Simulation summary

CuSr5 (P4/mmm, #123)
functional: DFT-HSE06
N(E) within ~0.2 eV of E_F: 0.988 states/eV per atom

Co3RhMn4 (I4/mmm, #139), (100) slab, 10.1 Å thick film
functional: DFT-HSE06
N(E) within ~0.2 eV of E_F: 0.332 states/eV per atom
spin polarization ratio near the Fermi energy: -22.76 %
max. atomic spin moment m_s: 4.049 μB

GaIn2La3 (P-3m1, #164)
functional: DFT-r2SCAN
N(E) within ~0.2 eV of E_F: 0.491 states/eV per atom

Nb4Ta3 (I4/mmm, #139), (110) slab, 9.3 Å thick film
functional: DFT-r2SCAN
N(E) within ~0.2 eV of E_F: 1.324 states/eV per atom

NiRhYLa (Amm2, #38)
functional: r2SCAN+rVV10
N(E) within ~0.2 eV of E_F: 0.602 states/eV per atom
Fermi-surface average of v_F: 4.260 10⁵ m/s

Al5Nb3 (Cmmm, #65)
functional: DFT-r2SCAN
N(E) within ~0.2 eV of E_F: 0.455 states/eV per atom
polycrystalline shear modulus in the Voigt-Reuss-Hill approximation: 78.11 GPa
Hill Young's modulus E_H: 198.4 GPa
polycrystalline Poisson's ratio ν (Hill average): 0.270
longitudinal sound speed in the polycrystalline material: 6.851 km s⁻¹
polycrystalline transverse sound velocity: 3.845 km s⁻¹

Mn2TbB2 (I4/mmm, #139)
functional: DFT-HSE06
remark: not the ground state
N(E) within ~0.2 eV of E_F: 0.302 states/eV per atom
spin polarization ratio near the Fermi energy: -3.10 %
max. atomic spin moment m_s: 5.965 μB

BiAgCd (P6_3mc, #186)
functional: DFT-HSE06
N(E) within ~0.2 eV of E_F: 0.309 states/eV per atom
single-crystal elastic constant C11: 61.54 GPa
single-crystal elastic constant C12: 66.86 GPa
single-crystal elastic constant C13: 41.25 GPa
single-crystal elastic constant C33: 65.23 GPa
single-crystal elastic constant C44: 9.31 GPa

In2AgCu2Pd3 (R3m, #160)
functional: DFT-HSE06
N(E) within ~0.2 eV of E_F: 0.303 states/eV per atom

Sc3Te4 (C2/m)
functional: DFT (LDA)
N(E) within ~0.2 eV of E_F: 0.546 states/eV per atom

RhAgW2 (Pmm2, #25)
functional: DFT-PBEsol
N(E) within ~0.2 eV of E_F: 0.683 states/eV per atom
Fermi-surface average of v_F: 4.062 10⁵ m/s
polycrystalline shear modulus in the Voigt-Reuss-Hill approximation: 109.2 GPa
Hill Young's modulus E_H: 288.7 GPa
Drude ħω_p (rms average over x, y and z): 4.888 eV
ρ × λ (directional average): 9.799 10⁻¹⁶ Ω m²

Al5Co2Ru3 (R-3m, #166)
functional: DFT-PBEsol
N(E) within ~0.2 eV of E_F: 0.672 states/eV per atom